## MoSeS on Bi2Se3
r2SCAN+rVV10 results
Eb: 15.22 meV/Å^2
interlayer distance: 3.382 Å

## triclinic ReLi2Br4Cl2 in P-1
rVV10 results
remark: not the ground state
heat of formation: -1.2 eV atom⁻¹